r²SCAN run on tetragonal Ti6OsSb (P4/mmm) finished: magnetic moment = 4.93 μB/formula unit
r²SCAN run on tetragonal Ir2NiGa (P4/mmm) finished: net moment per formula unit = 0.00 μB
GGA-PBE run on trigonal CoAl2 (P-3m1) (remark: other calculations of this phase find no net moment) finished: total spin moment = 0.62 μB/formula unit
HSE run on RbAg4Cl5 (I-4) finished: magnetic moment per formula unit = 0.00 μB
r²SCAN run on triclinic Ag3Pb2Mg2F11 (P-1) finished: total spin moment = 0.00 μB per formula unit
r²SCAN run on orthorhombic Pd2PtB (C2221) finished: magnetic moment = 0.00 μB/formula unit
LC-ωPBE run on monoclinic molybdenum tribromide (C2/m) finished: total magnetization per formula unit = 0.00 μB
optB86b-vdW run on rhombohedral Ba3As2S6 (R3c) finished: total spin moment = 0.00 μB per formula unit
r2SCAN+rVV10 run on famatinite-type Cu3SbSe4 finished: magnetic moment = 0.00 μB per formula unit
r²SCAN run on rhombohedral Ba2Si(BF4)2F6 (R3) finished: magnetic moment = 0.00 μB/formula unit
GGA-PBE run on rhombohedral NiMnFe2O6 (R3) finished: net moment = 5.0 μB/formula unit
HSE run on hexagonal ZnWN2 (P63/mmc) finished: magnetic moment = 0.00 μB/formula unit
r²SCAN run on orthorhombic CaTiSe2 (Pmmn) (remark: the magnetic order is undecided) finished: net moment per formula unit = 0.00 μB
GGA-PBEsol run on SrAl2ThO6 (I4/mmm) finished: magnetic moment = 0.00 μB per formula unit
GGA-PBEsol run on orthorhombic Mn2SeSO8 (Amm2) (remark: another spin order may be lower) finished: net moment per formula unit = 10.00 μB
r2SCAN+rVV10 run on cubic TaW7 (Im-3m) finished: net magnetic moment = 0.00 μB/formula unit
r²SCAN run on monoclinic Ca5P8 (C2/m) finished: magnetic moment per formula unit = 0.00 μB
r2SCAN+U run on rhombohedral MnCr2TiO6 (R3) finished: net moment per formula unit = 1.0 μB
r2SCAN+rVV10 run on monoclinic C6Te2F12 (P21/c) finished: magnetic moment per formula unit = 0.00 μB
r2SCAN+rVV10 run on monoclinic Na3CrSiCO7 (P21/m) (remark: other calculations of this phase find no net moment) finished: net magnetic moment = 3.00 μB/formula unit
r2SCAN+rVV10 run on K9Hg5TlTe5 (I-4) finished: magnetic moment per formula unit = 0.00 μB
HSE run on Eu2Zn7Al (P-4m2) (remark: another spin order may be lower) finished: total magnetization per formula unit = 14.51 μB
GGA-PBEsol run on cubic holmium phosphide (Fm-3m) (remark: not the ground state) finished: total spin moment per formula unit = 3.87 μB
r²SCAN run on rhombohedral Cd3FeCoO6 (R-3c) finished: total magnetic moment per formula unit = 0.00 μB
HSE run on monoclinic ZnBe2Se3 (Cc) finished: magnetic moment = 0.00 μB per formula unit
r2SCAN+rVV10 run on calcium-ferrite-type CaGa2O4 finished: total spin moment = 0.00 μB per formula unit
r2SCAN+U+rVV10 run on Sc7V9O24 (P1) finished: total magnetic moment = 18.0 μB/formula unit
rev-vdW-DF2 run on trigonal RbCuScF6 (P312) (remark: another spin order may be lower) finished: net moment per formula unit = 1.00 μB
GGA-PBEsol run on half-Heusler HoNiSb (remark: other calculations of this phase find no net moment) finished: net magnetic moment = 3.86 μB/formula unit
r²SCAN run on cubic GdPd3 (Pm-3m) (remark: the magnetic order is undecided) finished: total magnetization per formula unit = 0.00 μB
r²SCAN run on orthorhombic U3B2N3 (Cmmm) (remark: the magnetic order is undecided) finished: total spin moment = 0.00 μB per formula unit
r²SCAN run on tetragonal CaScBi (I4/mmm) (remark: the magnetic order is undecided) finished: magnetic moment = 0.8 μB/formula unit